Simulation summary

We ran optPBE-vdW on PdFe2CoNi [P4mm] and found that its density of states within about 0.4 eV of the Fermi energy is 1.032 states/eV per atom, its spin polarization near the Fermi level is -59.24 % and its maximum atom-resolved spin moment is 2.850 Bohr magnetons.

We ran r2SCAN on Au₇In₂SnBi₂ [C2/m] and found that its mean atoms-in-molecules (AIM) charge on Au is -0.46 e, its mean atoms-in-molecules (AIM) charge on In is 0.75 e, its mean atoms-in-molecules (AIM) charge on Sn is 0.79 e and its mean atoms-in-molecules (AIM) charge on Bi is 0.47 e.